crystal; symmetry; system; method; result
DyCuW2O8; P-1; -; r2SCAN meta-GGA; "average partial charge on dysprosium by Bader partitioning 2.32 e; average partial charge on copper by Bader partitioning 0.83 e; average partial charge on tungsten by Bader partitioning 3.08 e; average partial charge on oxygen by Bader partitioning -1.16 e"
Ba3TaAs3O; Pnma; -; r2SCAN+rVV10; energy separation between the two highest valence bands 0.01 eV
Sr3Sc2O5Se; P4/mmm; -; r2SCAN meta-GGA; "K/G 2.13; longitudinal sound velocity 5.65 km s⁻¹; vt 3.04 km s⁻¹; average sound velocity 3.39 km s⁻¹; Debye temperature 396 K; minimum lattice thermal conductivity κ_min 1.0 W/(m·K)"
Cd2Si2AsP3; C2; -; r2SCAN meta-GGA; net magnetic moment μ 0.0 μB/atom
Rb3Ca2PbBr9; P-3m1; -; r2SCAN+rVV10; "Ca-site Vzz 0.061 ×10²¹ V/m²; Ca quadrupolar asymmetry parameter ηQ 0.00; size of the Ca NMR quadrupolar coupling CQ 0.060 MHz; highest Ca NQR frequency 0.013 MHz; Pb-site Vzz -0.74 ×10²¹ V/m²; Pb quadrupolar asymmetry parameter ηQ 0.00"
CsPbVI6; P1; -; HSE06 hybrid DFT; max abs(m) in V atomic spheres 1.97 μB
YScCF2; P3m1; -; r2SCAN meta-GGA; enthalpy of formation -2.7 eV atom⁻¹
C16H12N2O8; P-1; vacant nitrogen site, site 2i at 0.23 0.19 0.63; r2SCAN+rVV10 with HSE06 band edges; "(0/−) level relative to the valence band maximum 2.90 eV; (0/−) level's depth below the conduction band minimum 0.35 eV"